Computed values

formula & space group & functional & N(E_F) [per eV per atom] \\
\hline
orthorhombic B2 Os1 Yb1 & #62 & r2SCAN meta-GGA & 0.22 \\